DFT results

1. Sr6PdSb2 in P-62m: r2SCAN+rVV10 hull distance 79 meV atom⁻¹, cohesion energy 3.21 eV atom⁻¹, density of states at the Fermi level 0.40 per eV per atom, bare electronic specific heat coefficient γ 8.46 mJ/(mol K²), crystallographic density Dx 4.55 g cm⁻³, ΔHf (incl. SOC) -0.795 eV atom⁻¹
2. Au1 Ni9 Si2 in P4/mmm: PBEsol+DMFT γ 54.56 mJ/(mol K²)